{"formula": "KScSeS", "sg": "R3m, no. 160", "xc": "r²SCAN", "mean electron mass [m_e]": 0.77}
{"formula": "SrO2", "sg": "C2/c", "xc": "r²SCAN", "mean electron mass [m_e]": 1.10}